| Formula | Space group | Case | Theory | Remark | Result | observed |
|---|---|---|---|---|---|---|
| amorphous C79B12H9 at 2.801 g/cm³ | - | - | r2SCAN+rVV10 | a learned potential made the glass; the glass is under strong stress | p 10.2 GPa | - |
| KTlCoCl$_4$ | P2$_1$/m | - | HSE | - | highest Co on-site moment magnitude within atom-centered spheres 2.58 Bohr magnetons | - |
| BaZrWO$_6$ | P$\bar{3}$1c | - | r²SCAN | - | electron effective mass m* 3.40 m_e | - |
| SrAgBi | P6$_3$/mmc | - | r2SCAN + spin-orbit coupling | The undoped crystal's own electrons and holes change the coefficient by 10 μV/K or more up to 10¹⁹ per cm³ at 300 K, up to 10²⁰ at 600 K and up to 10²⁰ at 900 K, and the second set's often at heavier doping and lower temperature too. Those values, of which some even have their sign reversed, hang on the overlap, and on giving electrons and holes the same relaxation time. r2SCAN can close a real gap | intrinsic Seebeck coefficient at 300 K -50 μV/K; intrinsic Seebeck coefficient at 600 K -72 μV/K; intrinsic Seebeck coefficient at 900 K -80 μV/K | - |
| Pd$_4$Zn$_8$In | Pmm2 | - | r²SCAN | - | width of the photon-energy range with hyperbolic dispersion 0.00 eV; mean imaginary part of the interband dielectric function from 800 to 2500 nm 48 | - |
| ZrSb$_{12}$O$_{20}$ (110) surface | I23 | - | r²SCAN | perhaps lowered by a distortion | surface energy σ 0.3 J m⁻² | - |
| Hf3Te2 | I4/mmm | Ti substituting for Hf (10-fold site), 16.7% Ti | r2SCAN+rVV10 | - | DOS near E$_F$ (about ±0.4 eV) 0.576 states/eV per atom | - |
| PdAgSn4 | P4/mmm | - | RPA@r2SCAN | - | heat of formation -0.1 eV atom⁻¹ | - |
| Ba5MgAg2 | I4/mcm | - | r²SCAN | - | volume 44 Å³/atom | - |
| Mg$_3$ZnS$_4$ | Pm$\bar{3}$m | - | r²SCAN | - | incompressibility 84 GPa | - |
| D022 tantalum trialuminide (001) surface | - | terminated by TaAl over 2 Al | r²SCAN | - | work function φ 4.5 eV | TaAl3 (phase not stated): work function 3 eV (1500 K, approximate) |
| D8₈ Mn$_5$Si$_3$ | - | double counting: fixed, kelvin: 600 | r2SCAN+DMFT at 600 K with a fixed double counting | - | share of the density of states projected onto magnetic ions at the poorer gap edge in dynamical mean-field theory (0 if there is no gap or a wide band sets it) 0.00 % | - |